Computed values

When a fluorine interstitial in AlZn2CuSe4 [I-42m] is calculated with r2SCAN, against HSE06's band edges, the defect acceptor level above the valence band edge is 0.68 eV and the deepest defect energy level (above the VBM or below the CBM, whichever is closer) is 0.68 eV.
When thallium on the bismuth site in Bi2Ba2O5 [P2_1/c] is calculated with r2SCAN, against HSE06's band edges, the defect acceptor level above the valence band edge is 1.46 eV and the deepest defect energy level (above the VBM or below the CBM, whichever is closer) is 1.46 eV.
We ran r2SCAN+rVV10, against HSE06's band edges on C on Se's site in monoclinic As2Se3 [P21/c] and found that its defect acceptor level above the valence band edge is 1.55 eV, its deepest defect energy level (above the VBM or below the CBM, whichever is closer) is 0.45 eV, its defect emission peak energy is 0.99 eV and its classical capture barrier is 0.76 eV.
When rubidium on the strontium site in Al2SrTe4 [I422] is calculated with a hydrogen-like model (on r2SCAN's band mass) (remark: a hydrogen-like estimate), the defect acceptor level above the valence band edge is 0.04 eV and the deepest defect energy level (above the VBM or below the CBM, whichever is closer) is 0.04 eV.